Calculated properties

Within HSE06, Al$_{2}$CuRu [Fm$\bar{3}$m] is found to have a unit cell volume of 209.6 Å³ and a number of atoms in the cell of 16. I$_{6}$MnPb$_{2}$ [P$\bar{3}$1m] was studied in r²SCAN+rVV10, where its unit cell volume equals 359.3 Å³, its number of formula units Z equals 1 and its volume per atom equals 39.92 Å³. Within PBEsol, Cu$_{2}$SeTe [P$\bar{6}$m2] is found to have a unit cell volume of 72.18 Å³ and a number of formula units Z of 1. Within HSE06, AuS$_{2}$Sc [R$\bar{3}$m] is found to have a unit cell volume (hexagonal axes, 12 atoms) of 275.9 Å³. Within r2SCAN, Pb [Fm-3m] is found to have a unit cell volume of 124.7 Å³ and a number of atoms in the cell of 4. Within r2SCAN, C$_{4}$Cr$_{2}$NbTa [R$\bar{3}$m] (remark: doubtful) is found to have a unit cell volume (hexagonal axes) of 245.5 Å³ and a number of formula units Z of 3. L12 AgCu$_{3}$ was studied in r2SCAN, where its unit cell volume (Z = 1) equals 51.76 Å³ and its volume per atom equals 12.94 Å³. Within r2SCAN, BeGeN2 [I-42d] is found to have a unit cell volume of 147.0 Å³, a number of formula units Z of 4 and a volume per atom of 9.190 Å³. Within PBEsol, LuMgY [I4mm] is found to have a unit cell volume (Z = 2) of 162.0 Å³. P2O3 [Fd-3m] was studied in rev-vdW-DF2, where its unit cell volume (80 atoms) equals 1328 Å³. CuS$_{2}$Sb [C2/c] was studied in PBEsol, where its unit cell volume (Z = 4) equals 322.7 Å³. Within r2SCAN, Ag$_{3}$In$_{2}$O$_{4}$ [R$\bar{3}$m] is found to have a unit cell volume (hexagonal axes, Z = 3) of 389.9 Å³. Within r2SCAN, YHf3Zr2N6 [C2/m] is found to have a unit cell volume (24 atoms) of 292.8 Å³. Within r²SCAN+rVV10, BiClF2 [Cmcm] is found to have a unit cell volume (16 atoms) of 271.4 Å³ and a volume per atom of 16.96 Å³. Nb2MoO6 [P-1] was studied in r2SCAN, where its unit cell volume equals 196.7 Å³ and its number of atoms in the cell equals 18. Al$_{2}$HgLi$_{2}$S$_{5}$ [C2] was studied in r2SCAN, where its unit cell volume equals 416.8 Å³ and its number of atoms in the cell equals 20. Within WC, GaSr [C2/m] is found to have a unit cell volume (Z = 4) of 261.8 Å³. Au$_{6}$CaZn [P4/mmm] was studied in r2SCAN, where its unit cell volume equals 160.7 Å³ and its number of formula units Z equals 1. AgCuPtS$_{2}$ [P2$_{1}$/c] was studied in r²SCAN+rVV10, where its unit cell volume (Z = 6) equals 516.9 Å³. HfO$_{5}$W [I4mm] was studied in PBE, where its unit cell volume (Z = 2) equals 269.1 Å³. BaGe$_{2}$IrPb [I4mm] was studied in optB88-vdW, where its unit cell volume equals 247.7 Å³ and its number of atoms in the cell equals 10. Within r2SCAN, Fe$_{2}$Pd$_{5}$Pt [Pbam] is found to have a unit cell volume (Z = 2) of 231.0 Å³. Within BLYP, wurtzite AlAs is found to have a unit cell volume (4 atoms) of 97.38 Å³. AsAuSb [P2$_{1}$3] was studied in r²SCAN+rVV10, where its unit cell volume (Z = 4) equals 269.9 Å³. Co$_{2}$Ir$_{3}$NiW$_{2}$ [Pm] was studied in r2SCAN (remark: doubtful: the cells may be in different spin or electronic states, so their differences needn't come from the stated change), where its unit cell volume (8 atoms) equals 104.8 Å³ and its volume per atom equals 13.10 Å³. LaRhSb [Pnma] was studied in r2SCAN, where its unit cell volume equals 282.1 Å³ and its number of formula units Z equals 4. Within r2SCAN, Cr$_{2}$S$_{3}$ [R$\bar{3}$c] is found to have a unit cell volume (hexagonal axes) of 513.2 Å³ and a number of atoms in the cell of 30. CdMgS$_{3}$Zn [Cm] was studied in SevenNet-l3i5 (machine-learned potential), where its unit cell volume equals 276.3 Å³, its number of formula units Z equals 2 and its volume per atom equals 23.03 Å³. Sc3Ru2Ir [P-3m1] was studied in PBEsol, where its unit cell volume (12 atoms) equals 191.2 Å³ and its volume per atom equals 15.94 Å³. Within HSEsol, Co$_{3}$Ir$_{3}$Ni$_{2}$Si$_{4}$ [I$\bar{4}$2m] is found to have a unit cell volume of 305.1 Å³, a number of formula units Z of 2 and a volume per atom of 12.71 Å³. Sc2Ni3Ge5 [Ibam] was studied in r2SCAN, where its unit cell volume (40 atoms) equals 615.2 Å³. Al$_{3}$As$_{3}$InP [Pm] was studied in PET-OMat-S (machine-learned potential), where its unit cell volume (8 atoms) equals 193.2 Å³.